First-principles data

We ran DFT-HSE06 on Ba₆IrO in P3̄1m and found that its elastic stiffness coefficient c33 is 46.73 GPa, its elastic stiffness coefficient c44 is 2.63 GPa, its ν_VRH is 0.348, its polycrystalline longitudinal sound velocity is 2.035 km/s, its polycrystalline shear wave velocity is 0.982 km/s and its elastic-constant Debye temperature TD is 90.11 K.
We ran DFT-r2SCAN on Sr₂Ni₁₅Zn₂ in R3̄m and found that its main component Vzz of the EFG tensor at Sr is 5.02 ×10²¹ V/m², its (Vxx − Vyy)/Vzz at the Sr site is 0.00, its absolute value of eQV_zz/h at the strontium nucleus is 37.0 MHz, its highest ν_NQR(Sr) is 6.17 MHz, its main component Vzz of the EFG tensor at Zn is 4.49 ×10²¹ V/m² and its (Vxx − Vyy)/Vzz at the Zn site is 0.00.
We ran r2SCAN+rVV10 on Y₆MnAs₂ in P6̄2m and found that its number of electrons in occupied 4p states per As atom is 4.0 and its normalized first moment of the occupied As 4p projected density of states about EF is -3.43 eV.
We ran DFT-HSE06 on TiRhCuGa in F-43m and found that its atomic volume is 13.8 Å3/atom.